DFT results

With r2SCAN meta-GGA, we obtain for orthorhombic AuP in Imma, No. 74 an elastic constant (C44) of 54.7 GPa, an elastic constant (C55) of 10.6 GPa and an elastic constant (C66) of 21.1 GPa.

With r2SCAN meta-GGA, we obtain for monoclinic Bi$_3$O$_4$F in P2/c, No. 13 an elastic constant (C46) of -8.4 GPa.

Calculations on monoclinic V$_2$CoRhGe$_2$ in Pm, No. 6 with r2SCAN meta-GGA yield an elastic constant (C44) of 76.1 GPa, an elastic constant (C55) of 74.7 GPa, an elastic constant (C66) of 80.7 GPa, an elastic constant (C15) of -12.4 GPa, an elastic constant (C25) of 14.2 GPa and an elastic constant (C35) of 1.5 GPa.

Calculations on hexagonal Ti$_6$NiP$_2$ in P$\bar{6}$2m, No. 189 with r2SCAN meta-GGA yield an elastic constant (C11) of 289 GPa, an elastic constant (C12) of 101 GPa, an elastic constant (C13) of 109 GPa, an elastic constant (C33) of 225 GPa and an elastic constant (C44) of 108 GPa.

With r2SCAN meta-GGA, we obtain for triclinic Sr$_7$V$_4$Te$_{12}$O$_{41}$ in P$\bar{1}$, No. 2 an elastic constant (C24) of -11.0 GPa, an elastic constant (C25) of -5.7 GPa, an elastic constant (C26) of 1.4 GPa, an elastic constant (C34) of -5.8 GPa, an elastic constant (C35) of -3.2 GPa and an elastic constant (C36) of -1.3 GPa.

Calculations on Ag5Zn2Al4 in C2/m with r2SCAN meta-GGA yield an elastic constant (C46) of 0.9 GPa.

With r2SCAN+rVV10, we obtain for triclinic KC$_4$O$_3$SF$_9$ in P$\bar{1}$, No. 2 an elastic constant (C45) of 0.3 GPa, an elastic constant (C46) of 0.5 GPa and an elastic constant (C56) of 0.0 GPa.

Calculations on alluaudite-type Na$_3$In$_2$(PO$_4$)$_3$ with r2SCAN meta-GGA yield an elastic constant (C44) of 48.6 GPa, an elastic constant (C55) of 51.7 GPa, an elastic constant (C66) of 30.6 GPa, an elastic constant (C15) of 10.7 GPa, an elastic constant (C25) of 1.1 GPa and an elastic constant (C35) of -4.1 GPa.

Calculations on monoclinic Ca$_2$ScZrO$_6$ in P2$_1$/c, No. 14 with r2SCAN meta-GGA yield an elastic constant (C46) of 0.9 GPa.

Calculations on triclinic Cu$_9$O$_2$(PO$_4$)$_4$(OH)$_2$ in P$\bar{1}$, No. 2 with r2SCAN meta-GGA yield an elastic constant (C45) of 2.2 GPa, an elastic constant (C46) of -3.5 GPa and an elastic constant (C56) of -18.7 GPa.

Calculations on orthorhombic La$_2$O$_2$(CO$_3$) in Cmcm, No. 63 with r2SCAN meta-GGA yield an elastic constant (C44) of 70.1 GPa, an elastic constant (C55) of 38.4 GPa and an elastic constant (C66) of 28.7 GPa.

With r2SCAN meta-GGA, we obtain for orthorhombic ScMgPt in Cmcm, No. 63 an elastic constant (C44) of 39.4 GPa, an elastic constant (C55) of 60.0 GPa and an elastic constant (C66) of 44.2 GPa.

With r2SCAN meta-GGA, we obtain for Pd2PtSb in P4/mmm an elastic constant (C11) of 215 GPa, an elastic constant (C12) of 161 GPa, an elastic constant (C13) of 155 GPa, an elastic constant (C33) of 210 GPa, an elastic constant (C44) of 38.9 GPa and an elastic constant (C66) of 39.5 GPa.

With r2SCAN+U, we obtain for rhombohedral BaCo$_2$(PO$_4$)$_2$ in R$\bar{3}$, No. 148 an elastic constant (C11) of 201 GPa, an elastic constant (C12) of 76.0 GPa, an elastic constant (C13) of 44.4 GPa, an elastic constant (C33) of 75.8 GPa, an elastic constant (C44) of 43.5 GPa and an elastic constant (C14) of -7.4 GPa.

With r2SCAN meta-GGA, we obtain for Mo3Zn3N in Fd-3m an elastic constant (C11) of 394 GPa, an elastic constant (C12) of 153 GPa and an elastic constant (C44) of 126 GPa.

With r2SCAN+rVV10, we obtain for Ba2NiCuSb2 in P-6m2 an elastic constant (C11) of 100 GPa, an elastic constant (C12) of 46.5 GPa, an elastic constant (C13) of 32.1 GPa, an elastic constant (C33) of 80.3 GPa and an elastic constant (C44) of 30.9 GPa.

With r2SCAN meta-GGA, we obtain for zinc-blende CrN an elastic constant (C11) of 319 GPa, an elastic constant (C12) of 173 GPa and an elastic constant (C44) of 116 GPa.

Calculations on orthorhombic Nb$_2$Co$_5$Ir in Amm2, No. 38 with r2SCAN meta-GGA yield an elastic constant (C11) of 389 GPa, an elastic constant (C12) of 118 GPa, an elastic constant (C13) of 113 GPa, an elastic constant (C22) of 356 GPa, an elastic constant (C23) of 151 GPa and an elastic constant (C33) of 349 GPa.

Calculations on Sr2Mg2Al15 in R-3m with r2SCAN meta-GGA yield an elastic constant (C11) of 118 GPa, an elastic constant (C12) of 42.3 GPa, an elastic constant (C13) of 39.3 GPa, an elastic constant (C33) of 110 GPa, an elastic constant (C44) of 25.1 GPa and an elastic constant (C14) of -4.0 GPa.

Calculations on monoclinic C$_{15}$H$_{13}$F in Cc, No. 9 with r2SCAN+rVV10 yield an elastic constant (C11) of 17.9 GPa, an elastic constant (C12) of 10.6 GPa, an elastic constant (C13) of 7.8 GPa, an elastic constant (C22) of 19.1 GPa, an elastic constant (C23) of 9.4 GPa and an elastic constant (C33) of 13.3 GPa.

With r2SCAN meta-GGA, we obtain for triclinic Sr$_5$Mo$_2$N$_7$ in P$\bar{1}$, No. 2 an elastic constant (C24) of -5.4 GPa, an elastic constant (C25) of 13.6 GPa, an elastic constant (C26) of -12.4 GPa, an elastic constant (C34) of 5.8 GPa, an elastic constant (C35) of 9.1 GPa and an elastic constant (C36) of -1.3 GPa.

With r2SCAN meta-GGA, we obtain for monoclinic BaCuCrSe$_3$ in P2$_1$/m, No. 11 an elastic constant (C44) of 32.5 GPa, an elastic constant (C55) of 25.1 GPa, an elastic constant (C66) of 43.5 GPa, an elastic constant (C15) of -10.1 GPa, an elastic constant (C25) of -3.3 GPa and an elastic constant (C35) of 8.6 GPa.

With r2SCAN meta-GGA, we obtain for tetragonal Ti$_2$Fe$_2$IrPtGa$_2$ in P$\bar{4}$m2, No. 115 an elastic constant (C11) of 306 GPa, an elastic constant (C12) of 85.0 GPa, an elastic constant (C13) of 150 GPa, an elastic constant (C33) of 237 GPa, an elastic constant (C44) of 116 GPa and an elastic constant (C66) of 63.0 GPa.

With r2SCAN+rVV10, we obtain for monoclinic Ag$_2$HgSnSe$_2$S$_2$ in C2, No. 5 an elastic constant (C11) of 55.2 GPa, an elastic constant (C12) of 35.0 GPa, an elastic constant (C13) of 32.5 GPa, an elastic constant (C22) of 47.8 GPa, an elastic constant (C23) of 39.4 GPa and an elastic constant (C33) of 63.7 GPa.

Calculations on triclinic C$_{16}$H$_{11}$ClOSe in P$\bar{1}$, No. 2 with r2SCAN+rVV10 yield an elastic constant (C24) of 1.3 GPa, an elastic constant (C25) of 0.0 GPa, an elastic constant (C26) of -2.6 GPa, an elastic constant (C34) of 0.3 GPa, an elastic constant (C35) of 4.0 GPa and an elastic constant (C36) of 2.1 GPa.

Calculations on orthorhombic Sr$_2$Rh$_5$Zn$_5$ in Pmmm, No. 47 with r2SCAN meta-GGA yield an elastic constant (C44) of 42.3 GPa, an elastic constant (C55) of 44.3 GPa and an elastic constant (C66) of 63.4 GPa.

Calculations on orthorhombic Lu$_2$AlSi$_2$ in Immm, No. 71 with r2SCAN meta-GGA yield an elastic constant (C44) of 70.0 GPa, an elastic constant (C55) of 94.7 GPa and an elastic constant (C66) of 69.2 GPa.

With r2SCAN meta-GGA, we obtain for triclinic ordered Hf$_{0.25}$Zr$_{0.75}$O$_2$ in P1, No. 1 an elastic constant (C24) of -1.3 GPa, an elastic constant (C25) of -0.5 GPa, an elastic constant (C26) of -2.8 GPa, an elastic constant (C34) of 0.9 GPa, an elastic constant (C35) of -0.1 GPa and an elastic constant (C36) of -0.3 GPa.

With r2SCAN meta-GGA, we obtain for monoclinic VNi$_4$Ga in C2/m, No. 12 an elastic constant (C46) of -12.4 GPa.

Calculations on tetragonal Y$_2$CoIn in P4/mmm, No. 123 with r2SCAN meta-GGA yield an elastic constant (C11) of 116 GPa, an elastic constant (C12) of 33.2 GPa, an elastic constant (C13) of 52.2 GPa, an elastic constant (C33) of 105 GPa, an elastic constant (C44) of 52.7 GPa and an elastic constant (C66) of 47.6 GPa.

With r2SCAN+rVV10 and r2SCAN, we obtain for hexagonal Ba$_3$Sb$_2$P in P$\bar{6}$2m, No. 189 an elastic constant (C11) of 52.9 GPa, an elastic constant (C12) of 27.2 GPa, an elastic constant (C13) of 23.2 GPa, an elastic constant (C33) of 53.8 GPa and an elastic constant (C44) of 21.9 GPa.

With r2SCAN meta-GGA, we obtain for YZrNi4Ga2 in P-6m2 an elastic constant (C11) of 228 GPa, an elastic constant (C12) of 114 GPa, an elastic constant (C13) of 83.5 GPa, an elastic constant (C33) of 177 GPa and an elastic constant (C44) of 46.3 GPa.